{"compound": "CuFeV2O7", "space_group": "C2", "method": "r²SCAN+U", "mean spins with what they induce (Fe) [μB]": 5}
{"compound": "MnScN2", "space_group": "C2/m", "method": "r²SCAN", "mean spins with what they induce (Mn) [μB]": 3.81}
{"compound": "CrNb2O6", "space_group": "C2/m", "method": "r²SCAN+U", "mean spins with what they induce (Cr) [μB]": 4}
{"compound": "V2MgO4", "space_group": "P-1, no. 2", "method": "r²SCAN", "mean spins with what they induce (V) [μB]": 1.86}
{"compound": "KMnTc2O8", "space_group": "P-3m1", "method": "r²SCAN", "mean spins with what they induce (Mn) [μB]": 3.99}
{"compound": "YGd3O6", "space_group": "R-3, no. 148", "method": "r²SCAN", "mean spins with what they induce (Gd) [μB]": 7}
{"compound": "AlCuTi", "space_group": "Cmcm, no. 63", "method": "r²SCAN", "mean spins with what they induce (Ti) [μB]": 0.27}
{"compound": "K2AgPbF8", "space_group": "P-1", "method": "r²SCAN", "mean spins with what they induce (Ag) [μB]": 1}
{"compound": "CrAgSrSe3", "space_group": "P21/m, no. 11", "method": "r²SCAN", "mean spins with what they induce (Cr) [μB]": 3}
{"compound": "ReMgPb2O6", "space_group": "Fm-3m, no. 225", "method": "r²SCAN", "mean spins with what they induce (Re) [μB]": 0.98}
{"compound": "IrZnSrO5", "space_group": "C2/c, no. 15", "method": "r²SCAN", "remark": "With all its spins parallel, the crystal lies 61 meV per spin above this order in r2SCAN, which is far more than in the model. So its spins don't follow the model, and none of these values can be relied on", "mean spins with what they induce (Ir) [μB]": 2.72}
{"compound": "Sr2MnWO6", "space_group": "P21/c", "method": "r²SCAN+U", "mean spins with what they induce (Mn) [μB]": 5}
{"compound": "OsRb2Cl4F2", "space_group": "I4/mmm, no. 139", "method": "r²SCAN+rVV10", "mean spins with what they induce (Os) [μB]": 2}
{"compound": "AlVRh2", "space_group": "I4/mmm, no. 139", "method": "r²SCAN", "mean spins with what they induce (V) [μB]": 1.06}